DFT results

Formula, Symmetry, Case, Method, Remark, Result
monoclinic cobalt monogermanide, -, -, DFT-r2SCAN, -, average frequency weighted by the Co partial VDOS 216 cm^-1; average frequency weighted by the Ge partial VDOS 177 cm^-1
olivine-type Ca2GeO4(100)/tetragonal PdSe(110), -, -, r2SCAN+rVV10, -, W_sep 0.25 J/m2
MoO2(TeO3), Cc, -, DFT-r2SCAN, -, energy above the convex hull 47 meV atom⁻¹; cohesive energy Ec 4.75 eV per atom; calculated density 5.01 g/cm^3; ΔHf (incl. SOC) -1.586 eV per atom
CaInBi2, P4/mmm, -, r2SCAN+rVV10, -, stiffness matrix element C11 60.8 GPa; stiffness matrix element C12 43.7 GPa; stiffness matrix element C13 37.9 GPa; stiffness matrix element C33 55.2 GPa; stiffness matrix element C44 16.4 GPa; stiffness matrix element C66 18.1 GPa
Nb3Si, I-4, dilute As solute, DFT-r2SCAN, it replaces Si; with a chemical potential of -1.97 eV for the replaced atom, solution energy relative to the elemental solute -2.24 eV
MgZn6V12O24, P1, -, r2SCAN+U, -, magnetic moment per atom 0.00 μB/atom
ScMgIr, I4mm, -, DFT-HSE06, -, calculated VBM–CBM gap 0.19 eV
Ba2Hg(BO3)2, C2/m, -, DFT-r2SCAN, -, electric field gradient Vzz at Ba -5.00 ×10²¹ V/m²; quadrupole asymmetry parameter for barium 0.63; Ba quadrupolar coupling constant CQ (absolute value) 28.5 MHz; highest NQR transition frequency for Ba 15.2 MHz; quadrupole asymmetry parameter for boron 0.21
TiNiGe, Pnma, hole-type charge carriers, HSE06 with spin–orbit coupling, -, thermopower S with 1e+18 carriers/cm³ at 300 K -32 uV/K; thermopower S with 1e+19 carriers/cm³ at 300 K -32 uV/K; thermopower S with 1e+20 carriers/cm³ at 300 K -18 uV/K; thermopower S with 1e+21 carriers/cm³ at 300 K 46 uV/K
double perovskite Sr2InOsO6, -, at 600 kelvin, DFT-r2SCAN, -, phonon frequency below which 50% of the heat is carried for a grain size of 100 nm 69 cm^-1; phonon frequency below which 90% of the heat is carried for a grain size of 100 nm 533 cm^-1
Na3Pd3In2, P-62m, -, DFT-r2SCAN, -, spectral position of the reflectivity minimum 660 nm; reflectivity at the dip 47 %
La2OSe2, Ibam, -, DFT-PBEsol, -, minimum optical phonon frequency ω_min at the Γ point (imaginary modes negative) 81.10 cm^-1
CrWO3, P21/c, -, DFT-HSE06, -, maximum absolute local magnetic moment on Cr (atomic-sphere integration) 2.36 μ_B; maximum absolute local magnetic moment on W (atomic-sphere integration) 1.25 μ_B
KAg(NO3)F, P212121, -, DFT-r2SCAN, -, calculated density 3.58 g/cm^3; E_compound − E_competing phases 25 meV atom⁻¹; cohesive energy Ec 3.62 eV per atom
RhSe, Cmcm, -, r2SCAN+rVV10, -, partial DOS of Rh 4d states at EF per eV and Rh atom 0.94; partial DOS of Se 4p states at EF per eV and Se atom 0.68
Y3CuO5, P-1, -, DFT-r2SCAN, -, heat of formation -3.21 eV per atom
Na2Se2O7, P-1, -, DFT-r2SCAN, -, "B/G ratio 1.88; speed of longitudinal sound waves 3.86 km s⁻¹; vt 2.15 km s⁻¹; average sound speed v_avg 2.40 km s⁻¹; Debye temperature (ΘD) 296 K; κL,min 0.78 W m⁻¹ K⁻¹"
CaAg6O8, Fm-3m, -, DFT-r2SCAN, -, nearest-neighbour bond length d(Ag–O) 2.07 Å; nearest-neighbour bond length d(Ca–O) 2.44 Å
HfO2, Pca21, Zr on Hf's site next to interstitial H, PBE0, -, (+1/-1) charge transition level above the VBM 4.42 eV
Cu2SiS3, Fdd2, -, DFT-r2SCAN, -, effective mass of electrons 0.33 mₑ
W2NiAl3, R-3m, -, DFT-PBEsol, -, heat of formation -0.25 eV per atom
Ag6IF12, R-3, -, DFT-r2SCAN, -, μ_0M_s 0.038 T; Fermi-level spin polarization -92 %
Ti6C2O, P42/mnm, "(001)-oriented surface, 9.2 Å thick film", DFT-r2SCAN, -, calculated VBM–CBM gap 0.00 eV
strontium gallate (SrGa2O4), P21, -, DFT-r2SCAN, -, effective e33 along the optimum direction 1.05 C/m2; effective d33 along the optimum direction 12.3 pC/N; highest shear-mode piezoelectric charge coefficient 15.2 pC/N; magnitude of the hydrostatic piezoelectric coefficient dh 7.2 pC/N; maximum longitudinal piezoelectric voltage coefficient 125 mV m/N; highest thickness coupling coefficient k_t² 9.8 %
Ca2Rh3As, R-3m, (0001) in-plane biaxial strain of -0.5%, DFT-PBEsol, -, minimum optical phonon frequency ω_min at the Γ point (imaginary modes negative) 96.49 cm^-1
B8 barium oxide, -, "inner-shell 3d electrons of Ba atoms, reference: barium, in space group 229", DFT-r2SCAN, -, binding energy relative to the valence band maximum 778.22 eV; binding energy shift ΔEB -2.28 eV; initial-state core-level shift -3.85 eV; final-state relaxation component of ΔBE 1.56 eV
TiP2Se6, Fdd2, -, r2SCAN+rVV10, -, hole effective mass along [001] 1.1 mₑ; effective hole mass parallel to b 2.4 mₑ; a-axis hole effective mass 2.6 mₑ
ZnMnGe2O6, C2/c, -, DFT-HSE06, -, calculated smallest direct gap 2.71 eV
SrTiGe2O7, C2, -, DFT-r2SCAN, -, "B/G ratio 2.01; speed of longitudinal sound waves 6.59 km s⁻¹; vt 3.60 km s⁻¹; average sound speed v_avg 4.02 km s⁻¹; Debye temperature (ΘD) 511 K; κL,min 1.4 W m⁻¹ K⁻¹"
palladium pyrophosphate (Pd2P2O7), C2/m, -, r2SCAN shifted to the HSE06 gap, -, refractive index for 589 nm light polarised at an angle of 31° to the a-axis 1.72; RI at 589 nm (54° from the c axis) 2.14; RI at 589 nm (along b) 2.14
Zr2N2Se, P63/mmc, N vacancy, DFT-HSE06, further charges may be stable, (+3/+2) charge transition level above the VBM 0.20 eV; (+3/+2) charge transition level below the CBM 0.95 eV; (+2/+1) charge transition level above the VBM 0.46 eV; (+2/+1) charge transition level below the CBM 0.70 eV; (+1/0) charge transition level above the VBM 1.14 eV; donor ionization energy (+1/0) 0.01 eV
SrHf4(AsO4)6, R-3, -, DFT-r2SCAN, without LO-TO splitting, top zone-centre optical mode 1008 cm^-1